compound, space group, functional, result
Ba3BiAs, Pnma, r2SCAN meta-GGA, unit cell volume 910.8 Å³; number of atoms in the cell 20; volume per atom 45.54 Å³
chalcopyrite MgSiP2, I-42d, BLYP, volume of the conventional unit cell 351.1 Å³; number of formula units Z 4
Mg4IrCu3, P4/mmm, r²SCAN+SOC, cell volume V 120.3 Å³; number of atoms in the cell 8
In5Ga3Se8, C2, AM05, conventional cell volume 851.2 Å³; number of formula units Z 2
AgCuIn2Se3S, P1, DFT (PBEsol), unit cell volume 197.7 Å³; number of formula units Z 1
YPtAs, P63/mmc, r2SCAN meta-GGA, unit cell volume (6 atoms) 121.9 Å³; volume per atom 20.32 Å³
C8H6I4, P-1, DFT-LDA, conventional cell volume (18 atoms) 280.6 Å³; volume per atom 15.59 Å³
BaPbCo2O6, P312, r²SCAN+U, unit cell volume 147.5 Å³; number of formula units Z 1
InBP2, P-4m2, MACE-MPA-0 (machine-learned potential), unit-cell volume (Z = 1) 71.98 Å³
Y7AlW8O32, P1, r²SCAN+U, unit cell volume (Z = 1) 600.5 Å³
RbAgFeF6, Imm2, r²SCAN+U, unit cell volume 872.6 Å³; number of atoms in the cell 54
Zr3Ta8C7, P-3m1, DFT (PBEsol), unit cell volume 239.6 Å³; number of atoms in the cell 18
RuSb, P63/mmc, r²SCAN+rVV10, unit-cell volume (4 atoms) 75.24 Å³; volume per atom 18.81 Å³
Sc2WN4, Fmm2, r2SCAN meta-GGA, volume of the conventional unit cell (28 atoms) 345.8 Å³
Sr3Co2O6, C2/c, r²SCAN+U, unit cell volume 599.7 Å³; number of formula units Z 4; volume per atom 13.63 Å³
Ba2GeSiN4, I-4, r2SCAN meta-GGA, unit cell volume 241.5 Å³; number of formula units Z 2
MoW3Os2Te8, P1, r2SCAN meta-GGA, unit cell volume 364.4 Å³; number of atoms in the cell 14; volume per atom 26.03 Å³
C4H10F4SnS2, P21/c, r²SCAN+D3(BJ), unit cell volume (Z = 4) 877.0 Å³
NaSb2NbO6, P4mm, SevenNet-l3i5 (machine-learned potential), unit cell volume (10 atoms) 159.2 Å³; volume per atom 15.92 Å³
Ba5W2O11, Immm, r²SCAN+rVV10, unit cell volume (Z = 2) 581.8 Å³
AgAlTe2, I-42d, PBE0, volume of the unit cell 492.3 Å³; number of formula units Z 4; volume per atom 30.77 Å³
MgGePb2N4, Fmm2, PET-OMat-S (machine-learned potential), cell volume (32 atoms) 512.8 Å³; volume per atom 16.02 Å³
Ti4S7Se, R3m, DFT (PBE), "cell volume V (hexagonal axes, 36 atoms) 725.8 Å³; volume per atom 20.16 Å³"
NbVO5, Pmn21, SevenNet-l3i5 (machine-learned potential), volume of the conventional unit cell 193.4 Å³; number of formula units Z 2; volume per atom 13.81 Å³
kagome FeSn, P6/mmm, r2SCAN meta-GGA, cell volume V 110.2 Å³; number of formula units Z 3
Fe9Co7, Pm-3m, MACE-MPA-0 (machine-learned potential), volume of the conventional unit cell 186.9 Å³; number of atoms in the cell 16; volume per atom 11.68 Å³
CsNaTiO3, Cmcm, HSE06 hybrid DFT, unit cell volume 382.8 Å³; number of atoms in the cell 24
CaRhO3, C2/m, r2SCAN meta-GGA, volume of the unit cell (Z = 4) 274.8 Å³
L12 Pd3Fe, -, DFT (PBEsol), volume of the conventional unit cell (Z = 1) 55.97 Å³
K4Na2SbAs, P-6m2, r²SCAN+rVV10, cell volume 274.1 Å³; number of atoms in the cell 8; volume per atom 34.26 Å³
Zr3Hf, Pm-3m, revPBE, volume of the unit cell 93.90 Å³; number of formula units Z 1
TiNbGe2Si2, C2, SevenNet-0 (machine-learned potential), unit cell volume (12 atoms) 185.8 Å³